DFT results

r²SCAN predicts that Sr2Cu2Si (space group C2/c, no. 15) has a ratio of absorption cross-section to particle volume for a small sphere suspended in water at wavelengths of 400 to 700 nm of 26 μm²/μm³ and a ratio of absorption cross-section to particle volume for a small sphere suspended in water at wavelengths of 700 to 1350 nm of 5.6 μm²/μm³. r²SCAN+U and HSE06 predicts that BaSr3Mn4O12 (space group P-6m2, no. 187) (remark: signs depend on the cell's orientation) has a piezoelectric constant e22 of 0.13 C/m2. r²SCAN gives the (001) surface of CaBi2O6 (space group P42/mnm) (ending in half a plane of CaO2 over Bi) a direction-averaged surface stress (tensile positive) of -0.5 N/m. r²SCAN+rVV10 gives PdRh2Te6 (space group C2/m, no. 12) a Fermi-level density of states g(E_F) in the presence of SOC of 0.37 per eV per atom. r²SCAN gives Sr2Pd4SbAs3 (space group P-4m2, no. 115) a minimum palladium–arsenic bond distance d_min of 2.49 Å, a minimum palladium–antimony bond distance d_min of 2.65 Å and a minimum strontium–palladium bond distance d_min of 3.35 Å. PBEsol gives BaAg2GeS3Se (space group P21, no. 4) an electron effective mass of 0.32 m_0. r²SCAN+rVV10 gives a-Ta-Ti-Sc-O (cation ratio Ta:Ti:Sc = 56:37:7) (remark: a learned potential made the glass; this method failed its lab check; its conductivities tend to be low) a k_AF (T = 100 K) of 0.377 W/m·K, a k_AF (T = 150 K) of 0.530 W/m·K, a k_AF (T = 200 K) of 0.642 W/m·K, a k_AF (T = 250 K) of 0.724 W/m·K, a k_AF (T = 400 K) of 0.865 W/m·K and a k_AF (T = 500 K) of 0.911 W/m·K. r²SCAN predicts that YNb2O6 (space group C2/m, no. 12) has an electric field gradient V_zz at Y of 11.2 ×10²¹ V/m², an EFG asymmetry (Y) of 0.54, an electric field gradient V_zz at Nb of 6.23 ×10²¹ V/m², an EFG asymmetry (Nb) of 0.35, a Nb quadrupolar coupling magnitude of 48.2 MHz and a Nb NQR frequency ν_NQR (highest line) of 7.95 MHz.